Computed values

vdW-DF3-opt1 gives RhPdAs (F-43m) a wavenumber of the lowest-lying optical phonon at the Brillouin zone centre (negative if imaginary) of 179.7 cm⁻¹. PET-MAD-S 1.6+D3(BJ) (machine-learned potential) predicts that MgCaGe2P4 (I-4) has a wavenumber of the lowest-lying optical phonon at the Brillouin zone centre (negative if imaginary) of 95.03 cm⁻¹. SevenNet-0 (machine-learned potential) predicts that TaAlPt3 (Cmcm) has a wavenumber of the lowest-lying optical phonon at the Brillouin zone centre (negative if imaginary) of -34.63 cm⁻¹. r²SCAN predicts that Ni2YCa (P4/mmm) has a wavenumber of the lowest-lying optical phonon at the Brillouin zone centre (negative if imaginary) of 93.77 cm⁻¹. PET-MAD-S 1.6 (machine-learned potential) gives AgLiNaAs (F-43m) a wavenumber of the lowest-lying optical phonon at the Brillouin zone centre (negative if imaginary) of 86.94 cm⁻¹. PET-OMAD-S+D3(BJ) (machine-learned potential) predicts that CdBe4Te5 (I-4m2) has a wavenumber of the lowest-lying optical phonon at the Brillouin zone centre (negative if imaginary) of 41.13 cm⁻¹. PET-MAD-S 1.6 (machine-learned potential) gives Ga4BP5 (I-4) a wavenumber of the lowest-lying optical phonon at the Brillouin zone centre (negative if imaginary) of 127.6 cm⁻¹, an isotropic average of the lattice thermal conductivity tensor at 300 K of 36.21 W/(m K), a κL perpendicular to c at 300 K of 36.54 W/(m K), a lattice thermal conductivity in the c direction at 300 K of 35.53 W/(m K) and a direction-averaged lattice contribution to the thermal conductivity at 300 K with every element isotopically pure of 37.66 W/(m K). r²SCAN gives NbBiSr2O6 (R-3) a wavenumber of the lowest-lying optical phonon at the Brillouin zone centre (negative if imaginary) of -35.81 cm⁻¹, a mean clamped-ion dielectric constant of 5.368, a zero-frequency electronic refractive index (directional average) of 2.317 and an extraordinary minus ordinary refractive index of -0.026. r²SCAN predicts that ordered AlAs0.2Sb0.8 (R3m) (+3% strain along [1-100], no Poisson relaxation) has a wavenumber of the lowest-lying optical phonon at the Brillouin zone centre (negative if imaginary) of 41.07 cm⁻¹. r²SCAN+D3(BJ) gives vanadium disulfide (VS2) (P6_3/mmc) (same cell size and shape as NbS2) a wavenumber of the lowest-lying optical phonon at the Brillouin zone centre (negative if imaginary) of 15.57 cm⁻¹. r²SCAN gives CoV2C (R3m) a wavenumber of the lowest-lying optical phonon at the Brillouin zone centre (negative if imaginary) of 56.20 cm⁻¹. SOGGA predicts that AuPdCa2 (Fm-3m) has a wavenumber of the lowest-lying optical phonon at the Brillouin zone centre (negative if imaginary) of 57.90 cm⁻¹. HSE06+D3 predicts that tribromoborane (BBr3) (P6_3/m) (external pressure of 3 GPa) has a wavenumber of the lowest-lying optical phonon at the Brillouin zone centre (negative if imaginary) of 41.91 cm⁻¹. PET-OMAD-S+D3(BJ) (machine-learned potential) gives cesium dibromoiodide (CsIBr2) (R-3m) a wavenumber of the lowest-lying optical phonon at the Brillouin zone centre (negative if imaginary) of 52.20 cm⁻¹. GGA-PBEsol gives SnMnSr2O6 (I4/m) (biaxial ε∥ = -2.4%, (001) plane) a wavenumber of the lowest-lying optical phonon at the Brillouin zone centre (negative if imaginary) of 117.4 cm⁻¹. MACE-MPA-0 (machine-learned potential) gives PbSi7C2Ge6 (Imm2) (+1.6% uniaxial strain along [001], other dimensions held) a wavenumber of the lowest-lying optical phonon at the Brillouin zone centre (negative if imaginary) of 38.03 cm⁻¹. EAM (force field) predicts that Au5Ta (C2/m) (remark: doubtful: it relaxed to a cell whose proportions differ from the given one's by over 8%) has a wavenumber of the lowest-lying optical phonon at the Brillouin zone centre (negative if imaginary) of 17.41 cm⁻¹. r²SCAN predicts that CaMn2Bi2 (I4/mmm) (at 0.5 GPa) has a wavenumber of the lowest-lying optical phonon at the Brillouin zone centre (negative if imaginary) of 57.36 cm⁻¹. SevenNet-l3i5 (machine-learned potential) gives NiCu2Al (P4/mmm) a wavenumber of the lowest-lying optical phonon at the Brillouin zone centre (negative if imaginary) of 159.5 cm⁻¹. PET-OMat-S+D3(BJ) (machine-learned potential) gives Zn4Cd4S7Se (P3m1) a wavenumber of the lowest-lying optical phonon at the Brillouin zone centre (negative if imaginary) of 17.39 cm⁻¹. Measurements on unstrained InP (zincblende, F-43m) find a thermal conductivity of 70 W/(m K) (298 K). GGA-PBEsol gives zinc-blende InP (F-43m) (+1.2% shear strain between [110] and [001]) a wavenumber of the lowest-lying optical phonon at the Brillouin zone centre (negative if imaginary) of 295.3 cm⁻¹, an isotropic average of the lattice thermal conductivity tensor at 300 K of 61.83 W/(m K) and a direction-averaged lattice contribution to the thermal conductivity at 300 K with every element isotopically pure of 62.46 W/(m K). r²SCAN gives NbLaBa2O6 (C2/m) a wavenumber of the lowest-lying optical phonon at the Brillouin zone centre (negative if imaginary) of 64.26 cm⁻¹, a mean clamped-ion dielectric constant of 4.489 and a zero-frequency electronic refractive index (directional average) of 2.119. rVV10 gives SnAlMg4 (P4/mmm) a wavenumber of the lowest-lying optical phonon at the Brillouin zone centre (negative if imaginary) of 87.24 cm⁻¹. MACE-MPA-0 (machine-learned potential) gives Sn4O5 (I4/m) a wavenumber of the lowest-lying optical phonon at the Brillouin zone centre (negative if imaginary) of -274.6 cm⁻¹.